| compound | space group | functional | result |
|---|---|---|---|
| Ba2NdSbO6 | R-3 | Boltzmann equation in r2SCAN | fractional contribution of intermode tunnelling to κ_ph at room temperature from the phonon Boltzmann equation in r2SCAN 25.78 %; lattice thermal conductivity anisotropy ratio κ_max/κ_min at room temperature (BTE, r2SCAN) 1.08; minimum over directions of the lattice thermal conductivity κ_l at room temperature from r2SCAN Boltzmann transport 1.38 W/mK; mean ratio of phonon line width to phonon frequency at room temperature (DFT-BTE, r2SCAN) 4.45 %; average κ_L (r2SCAN, 300 K) 1.41 W/mK |
| Y3BiO7 | Cmcm | Boltzmann equation in r2SCAN | fractional contribution of intermode tunnelling to κ_ph at room temperature from the phonon Boltzmann equation in r2SCAN 19.56 %; lattice thermal conductivity anisotropy ratio κ_max/κ_min at room temperature (BTE, r2SCAN) 1.38; smallest principal value of the lattice thermal conductivity tensor at room temperature calculated with the r²SCAN functional 2.45 W/mK; mean ratio of phonon line width to phonon frequency at room temperature (DFT-BTE, r2SCAN) 5.87 %; isotropic average of the lattice thermal conductivity tensor at room temperature (Boltzmann transport, r2SCAN meta-GGA) 2.81 W/mK |
| GaSi2Se | P-3m1 | Boltzmann equation in r2SCAN+rVV10 | fractional contribution of intermode tunnelling to κ_ph at room temperature from the phonon Boltzmann equation in r2SCAN 0.34 %; maximum-to-minimum directional phonon thermal conductivity ratio at room temperature from vdW-corrected r²SCAN 20.1; minimum over directions of the lattice thermal conductivity κ_l at room temperature from r2SCAN Boltzmann transport 1.85 W/mK; mean relative phonon linewidth at room temperature (dispersion-corrected r2SCAN) 0.6 %; isotropic average of the lattice thermal conductivity tensor at room temperature (Boltzmann transport, r2SCAN meta-GGA) 25.44 W/mK |
| Ba3In2O6 | I4/mmm | Boltzmann equation in r2SCAN | fractional contribution of intermode tunnelling to κ_ph at room temperature from the phonon Boltzmann equation in r2SCAN 15.00 %; lattice thermal conductivity anisotropy ratio κ_max/κ_min at room temperature (BTE, r2SCAN) 1.38; minimum over directions of the lattice thermal conductivity κ_l at room temperature from r2SCAN Boltzmann transport 1.89 W/mK; mean ratio of phonon line width to phonon frequency at room temperature (DFT-BTE, r2SCAN) 5.60 %; average κ_L (r2SCAN, 300 K) 2.37 W/mK |
| SrSeO4 | P21/c | Boltzmann equation in r2SCAN | fractional contribution of intermode tunnelling to κ_ph at room temperature from the phonon Boltzmann equation in r2SCAN 23.33 %; lattice thermal conductivity anisotropy ratio κ_max/κ_min at room temperature (BTE, r2SCAN) 1.28; minimum over directions of the lattice thermal conductivity κ_l at room temperature from r2SCAN Boltzmann transport 1.37 W/mK; mean ratio of phonon line width to phonon frequency at room temperature (DFT-BTE, r2SCAN) 3.50 %; average κ_L (r2SCAN, 300 K) 1.54 W/mK |